{"compound": "MgS", "space_group": "R3m", "system": "at 300 K", "method": "r²SCAN", "frequency ω at which the normalized cumulative κ_L of 100 nm grains reaches 50% [cm-1]": 119, "frequency ω at which the normalized cumulative κ_L of 100 nm grains reaches 90% [cm-1]": 221}
{"compound": "Al5As3S3", "space_group": "Pmm2, orthorhombic", "system": "at 600 K", "method": "r²SCAN", "frequency ω at which the normalized cumulative κ_L of 100 nm grains reaches 50% [cm-1]": 78, "frequency ω at which the normalized cumulative κ_L of 100 nm grains reaches 90% [cm-1]": 148}
{"compound": "Ba2PN3", "space_group": "P-1, triclinic", "system": "at 300 K", "method": "r²SCAN", "frequency ω at which the normalized cumulative κ_L of 100 nm grains reaches 50% [cm-1]": 58, "frequency ω at which the normalized cumulative κ_L of 100 nm grains reaches 90% [cm-1]": 373}
{"compound": "CrBr2", "space_group": "C2/m", "system": "at 300 K", "method": "r2SCAN+U+rVV10", "frequency ω at which the normalized cumulative κ_L of 100 nm grains reaches 50% [cm-1]": 55, "frequency ω at which the normalized cumulative κ_L of 100 nm grains reaches 90% [cm-1]": 109}
{"compound": "CaLu2O4", "space_group": "Fd-3m, cubic", "system": "at 300 K", "method": "r²SCAN", "frequency ω at which the normalized cumulative κ_L of 100 nm grains reaches 50% [cm-1]": 66, "frequency ω at which the normalized cumulative κ_L of 100 nm grains reaches 90% [cm-1]": 164}
{"compound": "CdInSbS", "space_group": "R3m", "system": "at 600 K", "method": "r2SCAN+rVV10", "frequency ω at which the normalized cumulative κ_L of 100 nm grains reaches 50% [cm-1]": 37, "frequency ω at which the normalized cumulative κ_L of 100 nm grains reaches 90% [cm-1]": 77}
{"compound": "In7S10", "space_group": "R32, rhombohedral", "system": "at 600 K", "method": "r2SCAN+rVV10", "frequency ω at which the normalized cumulative κ_L of 100 nm grains reaches 50% [cm-1]": 23, "frequency ω at which the normalized cumulative κ_L of 100 nm grains reaches 90% [cm-1]": 45}
{"compound": "YIn3S6", "space_group": "P21/m", "system": "at 600 K", "method": "r²SCAN", "frequency ω at which the normalized cumulative κ_L of 100 nm grains reaches 50% [cm-1]": 45, "frequency ω at which the normalized cumulative κ_L of 100 nm grains reaches 90% [cm-1]": 146}
{"compound": "MnGa2S4", "space_group": "P-42m, tetragonal", "system": "at 600 K", "method": "r²SCAN", "frequency ω at which the normalized cumulative κ_L of 100 nm grains reaches 50% [cm-1]": 63, "frequency ω at which the normalized cumulative κ_L of 100 nm grains reaches 90% [cm-1]": 117}
{"compound": "tavorite LiFe(SO4)F", "space_group": "P-1", "system": "at 300 K", "method": "r2SCAN+U", "frequency ω at which the normalized cumulative κ_L of 100 nm grains reaches 50% [cm-1]": 67}
{"compound": "ordered AgGaTe0.5S1.5", "space_group": "C2, monoclinic", "system": "at 300 K", "method": "r²SCAN", "frequency ω at which the normalized cumulative κ_L of 100 nm grains reaches 50% [cm-1]": 36, "frequency ω at which the normalized cumulative κ_L of 100 nm grains reaches 90% [cm-1]": 143}
{"compound": "NbO2", "space_group": "P21/c", "system": "at 300 K", "method": "r²SCAN", "frequency ω at which the normalized cumulative κ_L of 100 nm grains reaches 50% [cm-1]": 108, "frequency ω at which the normalized cumulative κ_L of 100 nm grains reaches 90% [cm-1]": 293}
{"compound": "BeP2O6", "space_group": "P21/c, monoclinic", "system": "at 600 K", "method": "r²SCAN", "frequency ω at which the normalized cumulative κ_L of 100 nm grains reaches 50% [cm-1]": 144, "frequency ω at which the normalized cumulative κ_L of 100 nm grains reaches 90% [cm-1]": 713}
{"compound": "MnTa2Se4", "space_group": "C2/m, monoclinic", "system": "at 300 K", "method": "r²SCAN", "frequency ω at which the normalized cumulative κ_L of 100 nm grains reaches 50% [cm-1]": 61, "frequency ω at which the normalized cumulative κ_L of 100 nm grains reaches 90% [cm-1]": 155}
{"compound": "InAsO4·H2O", "space_group": "P-1", "system": "at 300 K", "method": "r²SCAN", "frequency ω at which the normalized cumulative κ_L of 100 nm grains reaches 50% [cm-1]": 64, "frequency ω at which the normalized cumulative κ_L of 100 nm grains reaches 90% [cm-1]": 149}
{"compound": "Cu2WS4", "space_group": "P-42m, tetragonal", "system": "at 300 K", "method": "r2SCAN+rVV10", "frequency ω at which the normalized cumulative κ_L of 100 nm grains reaches 50% [cm-1]": 55, "frequency ω at which the normalized cumulative κ_L of 100 nm grains reaches 90% [cm-1]": 111}